Calculated properties

monoclinic TbSc4S5 (C2/m, no. 12)
functional: r2SCAN
relative spread of the superconducting gap Δ_k across the Fermi surface in r2SCAN: 51 %
r2SCAN superconducting coherence length in the clean limit: 67 nm
clean-limit London penetration depth (r2SCAN): 48 nm
twice the first moment of the Eliashberg function α²F(ω) in r2SCAN: 293 meV²
logarithmic moment ω_log of the Eliashberg spectral function at the r2SCAN level: 15.2 meV